Computed values

| formula | symmetry | theory | volume of the unit cell (Z = 2) [Å³] | volume per atom [Å³] |
|---|---|---|---|---|
| La5Bi3 | P63/mcm | PET-OMAD-S (machine-learned potential) | 531.0 | 33.18 |